Calculated properties

LaPdCuAl₅ (Imm2) by DFT-r2SCAN → superconducting temperature at other mu star (0.10) 0.39 K, superconducting temperature at other mu star (0.16) 0.00 K
Sc₃SiSe₂ (C2/c) by DFT-r2SCAN → superconducting temperature at other mu star (0.10) 0.00 K, superconducting temperature at other mu star (0.16) 0.00 K